Computed values

| Compound | Space group | Method | Reuss bulk modulus at 300 K by a learned potential [GPa] |
|---|---|---|---|
| tetragonal Mn5 N5 Ni1 | No. 123 | a learned potential, Reuss's bound at 300 K, on a structure that the potential relaxed and DFT didn't | 151.3 |